- Nb2MoO8 [P1]: DFT-r2SCAN niobium 4d occupation number per atom 2.5, niobium 4d band centre (filled states only, valence band top at zero) -3.65 eV, molybdenum 4d occupation number per atom 3.3, molybdenum 4d band centre (filled states only, valence band top at zero) -4.64 eV, oxygen 2p occupation number per atom 4.8, oxygen 2p band centre (filled states only, valence band top at zero) -2.60 eV
- C9H18N4O6 [P1]: r2SCAN+rVV10 carbon 2p occupation number per atom 2.4, carbon 2p band centre (filled states only, valence band top at zero) -5.12 eV, hydrogen 1s occupation number per atom 0.6, hydrogen 1s band centre (filled states only, valence band top at zero) -5.90 eV, oxygen 2p occupation number per atom 4.7, oxygen 2p band centre (filled states only, valence band top at zero) -3.09 eV
- C10H8CdN2O4S [P-42_1m]: r2SCAN+rVV10 nitrogen 2p occupation number per atom 3.6, nitrogen 2p band centre (filled states only, valence band top at zero) -4.58 eV, hydrogen 1s occupation number per atom 0.7, hydrogen 1s band centre (filled states only, valence band top at zero) -6.33 eV, cadmium 4d occupation number per atom 10, cadmium 4d band centre (filled states only, valence band top at zero) -6.07 eV
- C12H14Cl2N2O8 [P-1]: r2SCAN+rVV10 carbon 2p occupation number per atom 2.9, carbon 2p band centre (filled states only, valence band top at zero) -4.52 eV, hydrogen 1s occupation number per atom 0.7, hydrogen 1s band centre (filled states only, valence band top at zero) -5.30 eV, oxygen 2p occupation number per atom 4.7, oxygen 2p band centre (filled states only, valence band top at zero) -2.43 eV
- ZnInMoO4 [Imma]: r2SCAN+U molybdenum 4d occupation number per atom 4.1, molybdenum 4d band centre (filled states only, valence band top at zero) -2.49 eV, oxygen 2p occupation number per atom 5.1, oxygen 2p band centre (filled states only, valence band top at zero) -3.55 eV
- Cr2Rh9Pt [P-1]: DFT-r2SCAN chromium 3d occupation number per atom 4.9, EF-referenced center of mass of the occupied Cr 3d partial DOS -2.20 eV, rhodium 4d occupation number per atom 8.2, EF-referenced center of mass of the occupied Rh 4d partial DOS -3.04 eV, platinum 5d occupation number per atom 8.8, EF-referenced center of mass of the occupied Pt 5d partial DOS -4.00 eV
- C7H11O15S2Sc3 [P-1]: r2SCAN+rVV10 oxygen 2p occupation number per atom 4.9, oxygen 2p band centre (filled states only, valence band top at zero) -2.61 eV, sulfur 3p occupation number per atom 1.5, sulfur 3p band centre (filled states only, valence band top at zero) -6.60 eV
- RbFeTiS3 [Cmcm]: DFT-r2SCAN sulfur 3p occupation number per atom 4.8, sulfur 3p band centre (filled states only, valence band top at zero) -4.00 eV
- FrV2Cl8 [C2/m]: r2SCAN+U+rVV10 vanadium 3d occupation number per atom 3.4, EF-referenced center of mass of the occupied V 3d partial DOS -2.90 eV, chlorine 3p occupation number per atom 5.4, EF-referenced center of mass of the occupied Cl 3p partial DOS -3.16 eV
- Zr2VB6 [P6/mmm]: DFT-r2SCAN zirconium 4d occupation number per atom 3.0, EF-referenced center of mass of the occupied Zr 4d partial DOS -4.01 eV, vanadium 3d occupation number per atom 3.8, EF-referenced center of mass of the occupied V 3d partial DOS -2.52 eV, boron 2p occupation number per atom 2.5, EF-referenced center of mass of the occupied B 2p partial DOS -5.09 eV
- Zr5Si3Sb [P6_3/mcm]: DFT-r2SCAN antimony 5p occupation number per atom 3.4, EF-referenced center of mass of the occupied Sb 5p partial DOS -4.00 eV
- Tl3Mn2PaS6 [C2/m]: DFT-r2SCAN thallium 6s occupation number per atom 1.8, thallium 6s band centre (filled states only, valence band top at zero) -4.60 eV, thallium 6p occupation number per atom 1.0, manganese 3d occupation number per atom 5.3, manganese 3d band centre (filled states only, valence band top at zero) -2.66 eV, protactinium 6d occupation number per atom 2.7
- Hf2Co2PdAl5 [P4/mbm]: DFT-r2SCAN aluminum 3p occupation number per atom 2.3, EF-referenced center of mass of the occupied Al 3p partial DOS -3.66 eV
- Ba2Zn3Ga [Cm]: DFT-r2SCAN gallium 4p occupation number per atom 3.5, EF-referenced center of mass of the occupied Ga 4p partial DOS -1.67 eV
- Pd8Zn2S [Immm]: DFT-r2SCAN palladium 4d occupation number per atom 9.4, EF-referenced center of mass of the occupied Pd 4d partial DOS -2.70 eV, zinc 3d occupation number per atom 10, EF-referenced center of mass of the occupied Zn 3d partial DOS -6.95 eV, sulfur 3p occupation number per atom 4.3, EF-referenced center of mass of the occupied S 3p partial DOS -6.03 eV
- Ba3Rh2In [P21/c]: DFT-r2SCAN barium 5p occupation number per atom 5.9, EF-referenced center of mass of the occupied Ba 5p partial DOS -13.83 eV, rhodium 4d occupation number per atom 8.9, EF-referenced center of mass of the occupied Rh 4d partial DOS -1.69 eV, indium 5s occupation number per atom 1.5, EF-referenced center of mass of the occupied In 5s partial DOS -5.53 eV
- K2Fe2O(AsO4)2 [Pnma]: r2SCAN+U potassium 3p occupation number per atom 6.0, potassium 3p band centre (filled states only, valence band top at zero) -11.82 eV, iron 3d occupation number per atom 5.6, iron 3d band centre (filled states only, valence band top at zero) -6.06 eV, arsenic 4s occupation number per atom 0.5, arsenic 4s band centre (filled states only, valence band top at zero) -9.06 eV
- CaLa2SnO6 [R-3]: DFT-r2SCAN tin 5p occupation number per atom 0.8, tin 5p band centre (filled states only, valence band top at zero) -3.23 eV, oxygen 2p occupation number per atom 5.0, oxygen 2p band centre (filled states only, valence band top at zero) -1.51 eV
- C18H36Cl4N8O6Pt [P-1]: r2SCAN+rVV10 carbon 2p occupation number per atom 2.7, carbon 2p band centre (filled states only, valence band top at zero) -4.90 eV, oxygen 2p occupation number per atom 4.4, oxygen 2p band centre (filled states only, valence band top at zero) -4.03 eV, chlorine 3p occupation number per atom 5.4, chlorine 3p band centre (filled states only, valence band top at zero) -1.72 eV
- CrPd12Bi3 [P4/mmm]: DFT-r2SCAN chromium 3d occupation number per atom 4.8, EF-referenced center of mass of the occupied Cr 3d partial DOS -1.50 eV, palladium 4d occupation number per atom 9.3, EF-referenced center of mass of the occupied Pd 4d partial DOS -2.81 eV, bismuth 6s occupation number per atom 1.7, EF-referenced center of mass of the occupied Bi 6s partial DOS -11.43 eV
- InSn2Br5 [I4/mcm]: r2SCAN+rVV10 bromine 4p occupation number per atom 5.3, bromine 4p band centre (filled states only, valence band top at zero) -2.18 eV
- Rb2CmO3 [C2/m]: DFT-r2SCAN oxygen 2p occupation number per atom 4.9, EF-referenced center of mass of the occupied O 2p partial DOS -2.24 eV
- CsK2Sb2Br9 [P-3m1]: r2SCAN+rVV10 cesium 5p occupation number per atom 6.0, cesium 5p band centre (filled states only, valence band top at zero) -7.96 eV, potassium 3p occupation number per atom 6.0, potassium 3p band centre (filled states only, valence band top at zero) -13.94 eV, antimony 5s occupation number per atom 1.9, antimony 5s band centre (filled states only, valence band top at zero) -8.08 eV
- KBa2Cr2F11 [I4/mmm]: r2SCAN+U potassium 3p occupation number per atom 6.0, potassium 3p band centre (filled states only, valence band top at zero) -11.64 eV, barium 5p occupation number per atom 5.9, barium 5p band centre (filled states only, valence band top at zero) -10.51 eV, chromium 3d occupation number per atom 3.9, chromium 3d band centre (filled states only, valence band top at zero) -2.01 eV
- La5Mo2O12 [P1]: r2SCAN+U lanthanum 5d occupation number per atom 1.1, lanthanum 5d band centre (filled states only, valence band top at zero) -3.36 eV, lanthanum 4f occupation number per atom 0.2, lanthanum 4f band centre (filled states only, valence band top at zero) -2.46 eV, molybdenum 4d occupation number per atom 3.6, molybdenum 4d band centre (filled states only, valence band top at zero) -4.33 eV
- La2NiSe [Cmcm]: r2SCAN+rVV10 selenium 4p occupation number per atom 4.4, EF-referenced center of mass of the occupied Se 4p partial DOS -4.31 eV
- FeNiP [P4/nmm]: DFT-r2SCAN iron 3d occupation number per atom 6.9, EF-referenced center of mass of the occupied Fe 3d partial DOS -2.83 eV, nickel 3d occupation number per atom 8.8, EF-referenced center of mass of the occupied Ni 3d partial DOS -2.32 eV, phosphorus 3p occupation number per atom 3.8, EF-referenced center of mass of the occupied P 3p partial DOS -5.60 eV
- BaAg4Au8 [I4/mmm]: DFT-r2SCAN barium 5p occupation number per atom 6.0, EF-referenced center of mass of the occupied Ba 5p partial DOS -13.44 eV, silver 4d occupation number per atom 9.9, EF-referenced center of mass of the occupied Ag 4d partial DOS -4.75 eV, gold 5d occupation number per atom 9.8, EF-referenced center of mass of the occupied Au 5d partial DOS -4.05 eV
- K2FeCl5·H2O [Pnma]: r2SCAN+U hydrogen 1s occupation number per atom 0.4, hydrogen 1s band centre (filled states only, valence band top at zero) -7.52 eV, chlorine 3p occupation number per atom 5.6, chlorine 3p band centre (filled states only, valence band top at zero) -1.28 eV
- Ac5U2S12 [C2/m]: r2SCAN+rVV10 sulfur 3p occupation number per atom 4.5, EF-referenced center of mass of the occupied S 3p partial DOS -2.63 eV
- InRu2O6 [P-3m1]: DFT-r2SCAN oxygen 2p occupation number per atom 4.8, EF-referenced center of mass of the occupied O 2p partial DOS -4.43 eV
- Ba2Pd2Ga [C2/c]: DFT-r2SCAN barium 5p occupation number per atom 6.0, EF-referenced center of mass of the occupied Ba 5p partial DOS -14.01 eV, palladium 4d occupation number per atom 9.5, EF-referenced center of mass of the occupied Pd 4d partial DOS -2.96 eV, gallium 4s occupation number per atom 1.5, EF-referenced center of mass of the occupied Ga 4s partial DOS -6.09 eV